We ran PET-OMat-S (machine-learned potential) on Ti₂Au₂AlTl in P4̄m2 and found that its conventional cell volume (Z = 1) is 122.2 Å³ and its volume per atom is 20.36 Å³.

When SrNiSi₂ in R3̄m is calculated with HSE06 hybrid DFT, the unit cell volume (hexagonal axes, Z = 3) is 227.5 Å³.

We ran r2SCAN meta-GGA on ZnCdAl₄O₈ in F4̄3m and found that its cell volume V is 560.2 Å³, its number of formula units Z is 4 and its volume per atom is 10.00 Å³.

We ran r²SCAN+rVV10 on C10H16Cl2N4O8 in P-1 and found that its unit-cell volume (40 atoms) is 366.0 Å³.